DFT results

At the r2SCAN+rVV10 with HSE06 band edges level, the tetragonal CuGaS2(110)/cubic BaF2(110) interface shows a barrier height for holes going from the film to the substrate of 3.96 eV and a barrier height for electrons going from the substrate to the film of -2.69 eV.
According to r2SCAN+rVV10 with HSE06 band edges, Pnma Ca2Si(011) on Ia-3 Y2O3(110) has a barrier height for holes going from the film to the substrate of 4.58 eV and a barrier height for electrons going from the substrate to the film of -0.42 eV.
According to r2SCAN+rVV10 with HSE06 band edges, F-43m AlAs(110) on P42/mnm Bi2MgO6(110) has a barrier height for holes going from the film to the substrate of 1.56 eV and a barrier height for electrons going from the substrate to the film of 2.48 eV.
At the r2SCAN+rVV10 with HSE06 band edges level, the monoclinic ZnWO4(010)/tetragonal CuGaSe2(101) interface shows a barrier height for holes going from the film to the substrate of -2.50 eV and a barrier height for electrons going from the substrate to the film of 0.488 eV.